Formula & Space group & System & Functional & Result \\
\hline
monoclinic Sc$_4$Pd$_2$Ga$_5$ & P2/m & - & r2SCAN meta-GGA & n(Ga 4p) per atom summed over filled states 2.3; centre of gravity of the occupied Ga 4p states with respect to the Fermi energy -2.82 eV \\
orthorhombic TiMoSi & Pnma & - & HSE06 hybrid DFT & theoretical band-gap energy 0.0 eV \\
cubic ScPdPtSn & F$\bar{4}$3m & - & r2SCAN meta-GGA & E$_{form}$ -0.9 eV/atom \\
orthorhombic MoF$_6$ (molybdenum hexafluoride) & Pnma & uniaxially strained by +1.5% along [001] & HSE06+D3(BJ) & theoretical band-gap energy 5.8 eV \\
tetragonal MgTiCu$_4$In$_2$ & P4/mmm & - & r2SCAN meta-GGA & n(Ti 3d) per atom summed over filled states 3.0; centre of gravity of the occupied Ti 3d states with respect to the Fermi energy -1.74 eV; n(Cu 3d) per atom summed over filled states 9.7; centre of gravity of the occupied Cu 3d states with respect to the Fermi energy -3.51 eV; n(In 5s) per atom summed over filled states 1.3; centre of gravity of the occupied In 5s states with respect to the Fermi energy -6.66 eV \\
NbB2 on O-terminated diamond(110) & - & - & r2SCAN meta-GGA & γ$_{int}$ -1.59 J/m² \\
triclinic PdSn(BO$_3$)$_2$ & P$\bar{1}$ & - & r2SCAN meta-GGA & n(Pd 4d) per atom summed over filled states 8.6; occupied Pd 4d band centre relative to the VBM -1.57 eV; n(Sn 5s) per atom summed over filled states 0.7; occupied Sn 5s band centre relative to the VBM -8.81 eV; n(Sn 5p) per atom summed over filled states 0.9; occupied Sn 5p band centre relative to the VBM -6.39 eV \\
hexagonal HoAgPb & P6$_3$mc & - & r2SCAN meta-GGA & ε′(633 nm) 9.3; imaginary permittivity ε″ at 633 nm 31 \\
double perovskite Ca$_2$CoTeO$_6$ & - & - & Boltzmann equation in r2SCAN+U & proportion of κ$_{lat}$ due to intermode phonon tunnelling at 300 K (Boltzmann transport, r²SCAN+U) 9.33 %; mean fractional linewidth ⟨Γ/ω⟩ at T = 300 K from the r2SCAN+U phonon Boltzmann equation 2.09 % \\
Ba3Sr3As4P2 & P-62m & - & HSE06 + spin-orbit coupling & thermoelectric power of the undoped crystal parallel to the a axis at 600 K 119 μV/K; thermoelectric power of the undoped crystal parallel to the a axis at 900 K 81 μV/K; undoped c-axis Seebeck coefficient at 600 K -569 μV/K; undoped c-axis Seebeck coefficient at 900 K -462 μV/K \\
BaMgGa$_3$ & - & (100) thin film, about 14 Å thick, with indium in place of the outermost gallium & HSE06 hybrid DFT & electron work function 3.7 eV \\
α-cadmium diphosphide & - & holes & r2SCAN + spin-orbit coupling & peak thermoelectric power factor per relaxation time at 300 K for a thermopower magnitude of 100 μV/K or more 15 ×10¹⁰ W/(m K² s) \\
monoclinic CrMnCo$_4$ & C2/m & - & r2SCAN meta-GGA & mean atomic volume 12 Å3/atom \\
monoclinic Sr$_3$Pt$_2$Ga$_4$ & C2/m & - & r2SCAN meta-GGA & C$_{11}$ 82.6 GPa; C$_{12}$ 33.3 GPa; C$_{13}$ 40.0 GPa; C$_{22}$ 109 GPa; C$_{23}$ 44.8 GPa; C$_{33}$ 89.9 GPa \\
C16H15BrN2S2 & P-1 & - & r2SCAN+rVV10 & energy above the ground-state hull 220 meV per atom; cohesive energy (E$_{coh}$) 4.88 eV/atom; volumetric mass density 1.71 g cm⁻³ \\
ZrPd5Si & P4/mmm & - & r2SCAN meta-GGA & minimum Pd–Si interatomic distance 2.46 angstrom; minimum Zr–Pd interatomic distance 2.82 angstrom \\